Crystal; Space group; Theory; Remark; Result
CaRh2Sb2; P4/nmm; r2SCAN; -; "volume of the conventional unit cell 212.9 Å³; number of formula units Z 2"
aluminium diboride (AlB2); P6/mmm; PBEsol; -; "unit cell volume (3 atoms) 25.39 Å³; volume per atom 8.463 Å³"
Li3IrB2C2; R-3m; r2SCAN; -; "cell volume V (hexagonal axes, 24 atoms) 216.2 Å³; volume per atom 9.010 Å³"
LiTa6Nb12C15S6; P-31m; r2SCAN; -; "unit cell volume 520.4 Å³; number of atoms in the cell 40; volume per atom 13.01 Å³"
MnFeNi; I4mm; PET-OMat-S (machine-learned potential); -; unit cell volume (6 atoms) 67.71 Å³
MgBeGe2As4; I-4; rSCAN; -; "conventional cell volume (16 atoms) 355.3 Å³; volume per atom 22.21 Å³"
Y3Ni8Ir; R-3m; r2SCAN; -; "cell volume (hexagonal axes) 522.0 Å³; number of atoms in the cell 36; volume per atom 14.50 Å³"
SbGa2P3; Imm2; PET-OMat-S (machine-learned potential); -; "cell volume 271.8 Å³; number of formula units Z 2"
Pb3NAs; Pnma; PET-OMat-S (machine-learned potential); doubtful: it relaxed to a cell whose proportions differ from the given one's by over 8%; volume of the conventional unit cell (20 atoms) 499.5 Å³
TiFeCo4Ge2; I41/amd; r2SCAN; -; "unit cell volume (Z = 4) 381.4 Å³; volume per atom 11.92 Å³"
rutile stannic oxide; -; PBEsol; -; "volume of the conventional unit cell 72.69 Å³; number of formula units Z 2"
RbPSe6; Pca21; r²SCAN+rVV10; -; "unit cell volume (32 atoms) 922.2 Å³; volume per atom 28.82 Å³"
SiSH2; Cm; r²SCAN+rVV10; -; "unit cell volume 141.7 Å³; number of formula units Z 2"
ZrPdGa; Cm; PBEsol; -; "cell volume V 100.1 Å³; number of atoms in the cell 6; volume per atom 16.68 Å³"
In2Ga2NAs3; P3m1; HSE06; -; "unit-cell volume (8 atoms) 180.9 Å³; volume per atom 22.61 Å³"
Na2LiFeF6; P-3m1; AM05; -; "conventional cell volume 130.0 Å³; number of atoms in the cell 10; volume per atom 13.00 Å³"
KNiO2; C2/m; r²SCAN+U; -; "volume of the unit cell (16 atoms) 274.9 Å³; volume per atom 17.18 Å³"
TiSnS4; P2/m; optB88-vdW; -; "volume of the unit cell 128.6 Å³; number of atoms in the cell 6; volume per atom 21.44 Å³"
BeTi2N3; P63mc; r²SCAN+rVV10; -; "unit cell volume 108.5 Å³; number of formula units Z 2"
Zr2Nb4C3As3; C2/c; r2SCAN; -; cell volume (48 atoms) 719.0 Å³
Ba3Dy2P4S16; Pbcn; B3LYP; -; "volume of the conventional unit cell 2716 Å³; number of formula units Z 4"
Ti2FeIr2PdZn2; P-4m2; PBEsol; -; "volume of the conventional unit cell 108.0 Å³; number of atoms in the cell 8"
Li2TeS3; P21/c; r²SCAN+rVV10; -; "conventional cell volume 481.9 Å³; number of formula units Z 4; volume per atom 20.08 Å³"
Na2Ag2Sb4Se7S; Cm; PET-OMat-S (machine-learned potential); -; "unit-cell volume 802.4 Å³; number of formula units Z 2"
CaY3; P-6m2; r2SCAN; -; cell volume V (4 atoms) 141.6 Å³
Sc2Ru3Cu3C2; P-4m2; PET-OMat-S (machine-learned potential); -; "volume of the conventional unit cell 130.9 Å³; number of formula units Z 1"
NbW5Mo4; P4/mmm; r2SCAN; -; unit cell volume (10 atoms) 159.8 Å³
LiC3I; P3; r²SCAN+rVV10; -; "unit-cell volume 682.0 Å³; number of atoms in the cell 40; volume per atom 17.05 Å³"
Pt2TiGe; Pmm2; r2SCAN; -; "volume of the unit cell (Z = 4) 270.6 Å³; volume per atom 16.91 Å³"
ThWO4(TeO3); P21/c; r2SCAN; -; "unit cell volume (40 atoms) 543.6 Å³; volume per atom 13.59 Å³"
Sn3Si5C4Ge4; Pm; PET-OMat-S (machine-learned potential); -; "volume of the unit cell 281.4 Å³; number of atoms in the cell 16"
MoCu; P4/nmm; PBEsol; -; "conventional cell volume 54.68 Å³; number of formula units Z 2"